compound; space group; functional; remark; magnetic moment per formula unit [μB]
triclinic CsPHF5; P1; r2SCAN; -; 0.00
tetragonal YMnFeSi2; I-4m2; PBEsol; other calculations of this phase find no net moment; 2.75
Hg2Ru2O7 pyrochlore; -; r2SCAN; -; 0.00
rhombohedral Na2Ge(OH)6; R-3; r²SCAN+rVV10; -; 0.00
trigonal SnGe6As; P-3m1; r2SCAN; -; 0.00
tetragonal Ba2CrNbSO5; I4mm; OFR2; not the ground state; 3.0
tetragonal LiCu11Nb4Te16; I-42m; HSEsol; -; 0.00
tetragonal ZrVGe; P4/nmm; r2SCAN; -; 0.00
MnFe3; R-3m; PBE; another spin order may be lower; 7.04
orthorhombic LiMgIn3P4; I222; r²SCAN+rVV10; -; 0.00
tetragonal K5TeSe2; I4/m; r2SCAN; -; 0.00
triclinic PtSbF8; P-1; r2SCAN; the magnetic order is undecided; 1.0
rhombohedral ScRh(BO3)2; R-3; r2SCAN; -; 0.00
tetragonal Fe2NiPt4Cu; P4mm; r2SCAN; -; 8.73
tetragonal LaCrO4; I41/a; BEEF-vdW; -; 1.00
rhombohedral Ba3Mn2O8; R-3m; HSE06; -; 0.00
orthorhombic LiZr3TaN6; Fdd2; r2SCAN; -; 0.00
Fe3AlC; R-3m; r2SCAN; -; 0.00
cubic CoIn2O4; Fd-3m; PBE+U; -; 0.00
monoclinic MgIn4Se7; C2; HSEsol; -; 0.00
rhombohedral Co2Pt3O8; R-3m; r²SCAN+U; -; 0.00
L12 Ni3Co; Pm-3m; r2SCAN; -; 4.13
rhombohedral Li2YReO6; R3; r2SCAN; -; 0.00
orthorhombic Li2MgPdO3; Pmmn; r2SCAN; -; 0.00